Calculated properties

We ran r2SCAN on W0.55Mo0.45 metallic glass (remark: a learned potential made the glass; some cells are partly ordered) and found that its Kubo-Greenwood resistivity at 300 K is 111 μΩ cm.
We ran r2SCAN on Sb4O7 in P-1 and found that its Bader volume averaged over Sb sites is 16.6 Å3 and its Bader volume averaged over O sites is 13.9 Å3.
We ran HSE06 on monoclinic ordered Ba0.5Sr0.5PtO3 in P2_1/c and found that its calculated band gap Eg is 3.60 eV.
When monoclinic ordered Hg0.25Zn0.25Cd0.5S0.25Se0.75 in Cm is calculated with PBEsol, the S-wave velocity of the polycrystalline material is 1.718 km/s and the Debye temperature from elastic constants is 194.7 K.